1. LaRhIrAl<sub>5</sub> (Imm2, No. 44): r2SCAN energy above the convex hull 59 meV atom⁻¹, cohesive energy per atom 5.15 eV atom⁻¹, electronic density of states at the Fermi level N(E<sub>F</sub>) 0.42 per eV per atom, unrenormalized Sommerfeld coefficient γ<sub>0</sub> 7.92 mJ/(mol K²), density ρ 6.42 g/cm^3, formation energy per atom including spin-orbit coupling -0.844 eV atom⁻¹